Computed values

Q: What does r2SCAN+U give for NiZrF6 (Fm-3m)?
A: The unit-cell volume is 514.2 Å³, the number of atoms in the cell is 32 and the volume per atom is 16.07 Å³.

Task: estimate the r2SCAN result for ZnIn2Se3 (P3m1).
Answer: unit-cell volume 170.3 Å³ and number of atoms in the cell 6

Q: What does r2SCAN give for Pb2Cu3B4O11 (P2/c)?
A: The conventional cell volume (Z = 2) is 471.2 Å³ and the volume per atom is 11.78 Å³.

Task: estimate the Stillinger-Weber (force field) result for HgZn3S4 (P3m1).
Answer: unit cell volume 168.4 Å³, number of formula units Z 1 and volume per atom 21.06 Å³